r²SCAN+rVV10 run on BaAg2Hg2O4 (space group P4/nbm) finished: formation energy from the elements = -1.0 eV per atom
r2SCAN meta-GGA run on Cs2PtP2 (space group Pmma) finished: mean atomic volume = 36 Å^3/atom
GGA-PBEsol run on La2CrReN6 (space group Fm-3m) finished: formation energy from the elements = -0.9 eV per atom
GGA-PBEsol run on AuBaAs (space group P-6m2) finished: elastic tensor component C13 = 27.89 GPa, elastic tensor component C33 = 83.44 GPa, elastic tensor component C44 = 26.35 GPa, Voigt-Reuss-Hill Poisson ratio ν_VRH = 0.271, aggregate compressional wave velocity VP = 3.474 km s⁻¹, S-wave velocity of the polycrystalline material = 1.947 km s⁻¹